Computed values

With DFT (LDA), we obtain for wurtzite boron monophosphide a unit-cell volume of 45.28 Å³ and a number of formula units Z of 2.
Calculations on Ag3AuV2O6 in Pc with PBE+U yield a unit-cell volume of 331.4 Å³ and a number of atoms in the cell of 24.
With DFT-r2SCAN, we obtain for cubic caesium perchlorate a unit-cell volume of 492.2 Å³ and a number of formula units Z of 4.
Calculations on K2CaBi2 in P4/mbm with r2SCAN+rVV10 yield a unit-cell volume of 386.2 Å³, a number of formula units Z of 2 and a volume per atom of 38.62 Å³.
With MACE-MPA-0 (machine-learned potential), we obtain for HfZr3N4 in Cmmm a unit-cell volume of 193.5 Å³ and a number of formula units Z of 2.
Calculations on CsCl-type RuSi in Pm-3m with MACE-MPA-0 (machine-learned potential) yield a unit-cell volume (2 atoms) of 25.23 Å³.
Calculations on Cu4MnTe4 in I-42m with DFT-HSE06 yield a unit-cell volume of 431.0 Å³ and a number of formula units Z of 2.
With rev-vdW-DF2, we obtain for BaSe3 (barium triselenide) in P4/mbm a unit-cell volume (8 atoms) of 222.2 Å³.
Calculations on Mg5STe3Se in Cm with DFT-HSE06 yield a unit-cell volume of 591.9 Å³ and a number of formula units Z of 2.
With DFT-r2SCAN, we obtain for Hf3Au6Zn2Ga in Immm a unit-cell volume (Z = 2) of 421.9 Å³.
With DFT-PBE, we obtain for V4AlS8 in F-43m a unit-cell volume of 916.7 Å³ and a number of formula units Z of 4.
With DFT (LDA), we obtain for CdS (cadmium monosulfide) in P3m1 a unit-cell volume of 385.4 Å³ and a number of formula units Z of 8.